DFT results

tetragonal Ca<sub>8</sub>Zn<sub>3</sub>CoSi<sub>8</sub>O<sub>28</sub> (P-4, no. 81) by r2SCAN+U → μ<sub>0M</sub> 0.057 T